Calculated properties

HfRhAu [I4mm] by r²SCAN → Hf 5d partial density of states at the Fermi level per eV per Hf atom 0.75, Rh 4d partial density of states at the Fermi level per eV per Rh atom 0.72, Au 5d partial density of states at the Fermi level per eV per Au atom 0.044
Np2O2Cl5 [#12] by r²SCAN+U → Np 6d partial density of states at the Fermi level per eV per Np atom 0.017, Np 5f partial density of states at the Fermi level per eV per Np atom 0.33, O 2p partial density of states at the Fermi level per eV per O atom 0.058, Cl 3p partial density of states at the Fermi level per eV per Cl atom 0.024
Y2Rh5SiB2 [#127] by r²SCAN → Y 4d partial density of states at the Fermi level per eV per Y atom 0.13, Rh 4d partial density of states at the Fermi level per eV per Rh atom 0.22, Si 3p partial density of states at the Fermi level per eV per Si atom 0.12, B 2p partial density of states at the Fermi level per eV per B atom 0.11
La3Mn2Sn7 [#65] by r²SCAN → La 5d partial density of states at the Fermi level per eV per La atom 0.42, La 4f partial density of states at the Fermi level per eV per La atom 0.12, Mn 3d partial density of states at the Fermi level per eV per Mn atom 0.54, Sn 5s partial density of states at the Fermi level per eV per Sn atom 0.046, Sn 5p partial density of states at the Fermi level per eV per Sn atom 0.27
CsRb2CeI8 [#10] by r²SCAN+rVV10 → Ce 5d partial density of states at the Fermi level per eV per Ce atom 0.00, Ce 4f partial density of states at the Fermi level per eV per Ce atom 3.95, I 5p partial density of states at the Fermi level per eV per I atom 0.033
MnRhCuAu [I-4m2] by r²SCAN → Mn 3d partial density of states at the Fermi level per eV per Mn atom 0.38, Rh 4d partial density of states at the Fermi level per eV per Rh atom 0.89, Cu 3d partial density of states at the Fermi level per eV per Cu atom 0.18, Au 5d partial density of states at the Fermi level per eV per Au atom 0.12
CrSi2-type HfSn2 by r²SCAN → Hf 5d partial density of states at the Fermi level per eV per Hf atom 0.71, Sn 5s partial density of states at the Fermi level per eV per Sn atom 0.027, Sn 5p partial density of states at the Fermi level per eV per Sn atom 0.17
CaCuGe [#187] by r²SCAN → Ca 3d partial density of states at the Fermi level per eV per Ca atom 0.25, Cu 3d partial density of states at the Fermi level per eV per Cu atom 0.12, Ge 4s partial density of states at the Fermi level per eV per Ge atom 0.016, Ge 4p partial density of states at the Fermi level per eV per Ge atom 0.61
Sr3Pd3Cu2 [Cmcm] by r²SCAN → Sr 4d partial density of states at the Fermi level per eV per Sr atom 0.45, Pd 4d partial density of states at the Fermi level per eV per Pd atom 0.15, Cu 3d partial density of states at the Fermi level per eV per Cu atom 0.087
Y2CoNi3 [R-3m] by r²SCAN → Y 4d partial density of states at the Fermi level per eV per Y atom 0.36, Ni 3d partial density of states at the Fermi level per eV per Ni atom 0.37, Co 3d partial density of states at the Fermi level per eV per Co atom 0.71
As3Se2 [R-3m] by r²SCAN+rVV10 → As 4s partial density of states at the Fermi level per eV per As atom 0.10, As 4p partial density of states at the Fermi level per eV per As atom 0.17, Se 4p partial density of states at the Fermi level per eV per Se atom 0.58
Mg4Rh2CuAu [R-3m] by r²SCAN → Rh 4d partial density of states at the Fermi level per eV per Rh atom 0.62, Cu 3d partial density of states at the Fermi level per eV per Cu atom 0.14, Au 5d partial density of states at the Fermi level per eV per Au atom 0.096
Ca4CuAl3 [Pmm2] by r²SCAN → Ca 3d partial density of states at the Fermi level per eV per Ca atom 0.43, Cu 3d partial density of states at the Fermi level per eV per Cu atom 0.091, Al 3p partial density of states at the Fermi level per eV per Al atom 0.64
Ti3NbIr2 [#65] by r²SCAN → Ti 3d partial density of states at the Fermi level per eV per Ti atom 0.45, Nb 4d partial density of states at the Fermi level per eV per Nb atom 0.75, Ir 5d partial density of states at the Fermi level per eV per Ir atom 0.13
GeP2 (germanium diphosphide) [#205] by r²SCAN → Ge 4s partial density of states at the Fermi level per eV per Ge atom 0.095, Ge 4p partial density of states at the Fermi level per eV per Ge atom 0.045, P 3p partial density of states at the Fermi level per eV per P atom 0.23
Au14SbAs [#38] by r²SCAN → Au 5d partial density of states at the Fermi level per eV per Au atom 0.076, Sb 5s partial density of states at the Fermi level per eV per Sb atom 0.070, Sb 5p partial density of states at the Fermi level per eV per Sb atom 0.37, As 4s partial density of states at the Fermi level per eV per As atom 0.031, As 4p partial density of states at the Fermi level per eV per As atom 0.49